| formula | symmetry | system | functional | remark | result |
|---|---|---|---|---|---|
| Cd₂TeO | #115 | - | vdW-DF-cx | doubtful: it includes the strain energy of another functional's geometry | alloy formation enthalpy from the F4̄3m parent compounds CdTe and CdO 150.8 meV/atom |
| Ga3N2P | Imm2 | (100) surface, 8.5 Å film | DFT-PBEsol | - | VBM depth below vacuum 5.46 eV |
| C₂H₂O₄Pb | #19 | - | r2SCAN+rVV10 | - | frequency of the highest phonon mode 3033 cm-1; average phonon frequency 768 cm-1; Debye temperature from the mean phonon frequency 1474 K; largest frequency gap in the phonon band structure 1300 cm-1; phonon zero-point energy EZP 142.9 meV/atom; cV(298 K) 0.433 J/g·K |
| Ba₅Ir₂O₁₀(110) slab | #20 | outermost layer a half-occupied layer of Ba₄O₂, subsurface O | DFT-r2SCAN | - | energy of occupied surface states above the valence band maximum 0.20 eV; scalar surface stress ½ Tr f (positive if tensile) 0.4 N/m |
| F4̄3m GaAs (110) with a P6₃mc PbI₂ (0001) overlayer, lattice match 2 | - | - | r2SCAN+rVV10 | - | work of separation per unit area 0.204 J m⁻²; shortest interatomic distance across the interface 3.81 angstrom; interface dipole barrier -0.146 eV |
| Fd-3m C(100) on Fd-3m Ge(100) | - | - | r2SCAN+rVV10 | - | work of separation per unit area 3.42 J m⁻²; shortest interatomic distance across the interface 1.96 angstrom |
| LaPtZnAl₂ | #129 | - | DFT-r2SCAN | - | V/N 19.9 A^3/atom |
| Ge₂VI₆ | #12 | - | r2SCAN+U+rVV10 | - | energy above the convex hull 5 meV/atom; density 5.08 g/cm^3; ΔEf with SOC -0.443 eV atom⁻¹ |